We ran DFT-r2SCAN on Mg3Pt2Ge3 (space group Cmcm) and found that its optical absorption per unit volume of a small spherical particle in water between 400 and 700 nm is 16 μm²/μm³ and its optical absorption per unit volume of a small spherical particle in water between 700 and 1350 nm is 6.1 μm²/μm³.